hexagonal Fe2Li7N3 (#191) by r²SCAN -> magnetic moment 0.00 μB per atom
cubic Ag3F4K (#221) by r²SCAN -> magnetic moment 0.00 μB per atom
monoclinic O5V2 (#11) by r2SCAN+rVV10 -> magnetic moment 0.00 μB per atom
orthorhombic CuP3Si2 (#36) by r2SCAN+rVV10 -> magnetic moment 0.00 μB per atom
cubic AlLuZn2 (#225) by GGA-PBE -> magnetic moment 0.00 μB per atom
Gd2ReRu3 (P63/mmc) by r²SCAN -> magnetic moment 2.31 μB per atom
trigonal Mo9Si2Ti2Zr5 (#156) by GGA-PBE -> magnetic moment 0.00 μB per atom
tetragonal As2Mn4Zr (#136) by r²SCAN -> magnetic moment 0.00 μB per atom
orthorhombic KPdRbTe2 (#36) by GGA-PBE -> magnetic moment 0.00 μB per atom
GeTa2O7 (C2) by GGA-PBE -> magnetic moment 0.00 μB per atom
antiperovskite Ca3NTl by r²SCAN -> magnetic moment 0.00 μB per atom
cubic AlCoFeRh (#216) by GGA-PBE -> magnetic moment 1.22 μB per atom
trigonal NiSi4 (#164) by r²SCAN -> magnetic moment 0.00 μB per atom
NaWO2N (P212121) by r2SCAN+rVV10 -> magnetic moment 0.00 μB per atom
orthorhombic Ag2BaSe4Ti (#23) by GGA-PBE -> magnetic moment 0.00 μB per atom
rhombohedral DyNaSe2 (#166) by r2SCAN+rVV10 (remark: 4f moments left out) -> magnetic moment 0.00 μB per atom
tetragonal AgIPb4Te4 (#87) by r2SCAN+rVV10 -> magnetic moment 0.00 μB per atom
orthorhombic AuK2NbO4 (#38) by r²SCAN -> magnetic moment 0.00 μB per atom
hexagonal CaSiZn (#194) by r²SCAN -> magnetic moment 0.00 μB per atom
orthorhombic CoIr2 (#71) by GGA-PBEsol (remark: doubtful) -> magnetic moment 0.22 μB per atom
tetragonal BaN2Ti (#129) by GGA-PBEsol -> magnetic moment 0.00 μB per atom
CsCuHfS3 (Cmcm) by r²SCAN -> magnetic moment 0.00 μB per atom
monoclinic AgF4MoO2 (#12) by r2SCAN+U -> magnetic moment 0.00 μB per atom
trigonal BaO3P (#150) by r²SCAN -> magnetic moment 0.00 μB per atom
cubic Cl3MnTl by r2SCAN+rVV10 -> magnetic moment 0.00 μB per atom
rhombohedral BCsF2O3Zn2 (#155) by r2SCAN+rVV10 -> magnetic moment 0.00 μB per atom
monoclinic CrN8Si4W (#6) by r²SCAN -> magnetic moment 0.00 μB per atom
hexagonal Br6Li3Mo (#189) by r2SCAN+D4 -> magnetic moment 0.00 μB per atom
monoclinic Ca2H13La3 (#12) by r²SCAN -> magnetic moment 0.00 μB per atom
rhombohedral N3ScW (#148) by r²SCAN -> magnetic moment 0.00 μB per atom
orthorhombic CsF6MoPd (#74) by r2SCAN+U -> magnetic moment 0.11 μB per atom
hexagonal AlCScTa (#186) by GGA-PBE -> magnetic moment 0.00 μB per atom